DFT results

[r2SCAN] Ca2CuGe3 in P6/mmm: E_form = -0.58 eV atom⁻¹
[r2SCAN+rVV10 with HSE06 band edges] Ba5Se4S in Immm, Se_i (remark: further charges may be stable): E(2+/0) - E_VBM = 0.45 eV, E_CBM - E(2+/0) = 2.39 eV
[HSE06] chalcopyrite CuGaTe2 in I-42d: lowest q = 0 optical phonon frequency ν_opt (minus sign if imaginary) = 57.72 cm-1
[r2SCAN] Y2AuAl in P4/mmm: DOS(EF) (with SOC) = 0.47 per eV per atom
[PBEsol] MgAu2Ga in Fm-3m: E_form = -0.42 eV atom⁻¹
[HSE06] LiAgPu2Se4 in P2/m: calculated energy band gap = 1.64 eV
[r2SCAN+rVV10] MgSe in I4/m: energy offset between the first and second valence bands = 0.01 eV
[r2SCAN+rVV10] Tl3AsBr6 in P2_1/c: 4p-projected electron count per Br site in the occupied bands = 5.3, centre of gravity of the occupied Br 4p states with respect to the top of the valence band = -2.29 eV
[r2SCAN] La2O2(CO3) in Ama2: bandgap pressure coefficient αP = 11.3 meV/GPa, calculated slope of Eg versus the natural logarithm of volume = -1.27 eV, calculated change in the smallest direct energy gap per unit volumetric strain = -1.28 eV, bulk modulus B = 113 GPa
[r2SCAN+rVV10] Te2SO7 in Pmn2_1, (010) facet, terminated by a half layer of O over S, 2 O, a half layer of O and 2 Te: specific surface energy = 0.39 J/m²
[HSE06] BaO2 in Cmce: calculated energy band gap = 4.39 eV
[r2SCAN] Rb2Ca2(SO4)3 langbeinite: energy offset between the first and second valence bands = 0.00 eV
[r2SCAN+rVV10] C16H48Si8 in P-1: conduction-band effective mass = 16.00 m_e
[r2SCAN+rVV10] Ca2SiSe4 in Pnma, at 600 K: Λ_median of heat-carrying phonons = 14 nm, median group velocity of heat-carrying phonons = 1.8 km/s, τ_median of heat-conducting phonons = 7.9 ps
[HSE06] glassy O0.6667Zr0.1667Si0.1667, C_Si, mean over sites (remark: this method failed its lab check; a learned potential made the glass): E(0/2-) - E_VBM = 4.50 eV, E_CBM - E(0/2-) = 1.07 eV
[r2SCAN] Nb3TiSi2Sn2 in P-3m1, P-3m1 order with 5% unlike pairs: electronic DOS in a window of about ±0.4 eV centered on the Fermi energy = 0.479 states/eV per atom, total energy with respect to the P3m1-ordered phase = -1.389 meV atom⁻¹
[r2SCAN+U] bonshtedtite (Na3Fe(CO3)(PO4)): elastic stiffness C46 = -0.5 GPa
[r2SCAN] BaPt2SbAs in P2_1/m: ρλ figure of merit along the worst transport axis = 66.6 ×10⁻¹⁶ Ω m²
[HSE06] Cs3K2CeF9 in P-3m1: calculated energy band gap = 3.60 eV
[r2SCAN] SrCa(O2)2 in C2: energy above the convex hull = 18 meV atom⁻¹, crystal binding energy relative to isolated atoms = 4.65 eV atom⁻¹, ρ = 3.83 g/cm^3
[LDA] TaNbPt2 in C2/m: electronic DOS in a window of about ±0.4 eV centered on the Fermi energy = 0.792 states/eV per atom
[PBEsol] MgZn3Se4 in P-4m2: lowest q = 0 optical phonon frequency ν_opt (minus sign if imaginary) = 52.45 cm-1, mean electronic dielectric constant ε∞ = 6.637, n_avg (long-wavelength limit, mean over directions) = 2.576
[SevenNet-l3i5 (machine-learned potential)] Pb4Se2STe in Cmmm: atomic volume = 30.6 Å³ per atom
[r2SCAN+rVV10] hexagonal Mg(0001)/tetragonal TaO2(101) interface, fit 2: ideal work of separation = 1.28 J/m², minimum distance across the interface d_min = 2.04 angstrom, ΔΦ (Mg relative to TaO2) = 0.485 eV
[r2SCAN] RbMgRhF6 in Imma: principal component of the electric field gradient at the rubidium site = 0.50 ×10²¹ V/m², Rb quadrupolar asymmetry parameter ηQ = 0.86, magnitude of e²qQ/h at the Rb site = 1.61 MHz, highest NQR transition frequency for Rb = 0.899 MHz, principal component of the electric field gradient at the magnesium site = -1.65 ×10²¹ V/m², Mg quadrupolar asymmetry parameter ηQ = 0.04
[SevenNet-l3i5 (machine-learned potential)] Rh3Ag2 in R-3m: elastic tensor component C44 = 27.79 GPa, Poisson's ratio (Voigt–Reuss–Hill average) = 0.383, isotropic aggregate VP = 4.418 km/s, transverse wave speed cT in a polycrystalline solid = 1.921 km/s, θD from the mean sound velocity = 258.1 K
[r2SCAN] CaPt6Ga12 in R-3m: imaginary part of the interband dielectric function at 3 eV = 18, imaginary part of the interband dielectric function at 5 eV = 7.6
[r2SCAN] Sc2Cu3Ga in R-3m: 3d-projected electron count per Sc site in the occupied bands = 1.9, centroid of the occupied Sc 3d PDOS (EF = 0) = -1.85 eV, 3d-projected electron count per Cu site in the occupied bands = 9.7, centroid of the occupied Cu 3d PDOS (EF = 0) = -3.36 eV, 4s-projected electron count per Ga site in the occupied bands = 1.3, centroid of the occupied Ga 4s PDOS (EF = 0) = -7.12 eV
[OFR2] CsSbTe2 in R3m: E_form = -0.56 eV atom⁻¹
[MACE-MPA-0+D3(BJ) (machine-learned potential)] AuCuBi2O2S2 in P-4m2: lowest q = 0 optical phonon frequency ν_opt (minus sign if imaginary) = -72.24 cm-1
[r2SCAN+rVV10] SmHCl2 in R3m: in-plane (ab) electron effective mass = 0.98 m_e, effective electron mass in the c direction = 4.0 m_e
[r2SCAN] AgGa in Pnma: Ag–Ga nearest-neighbor distance = 2.72 angstrom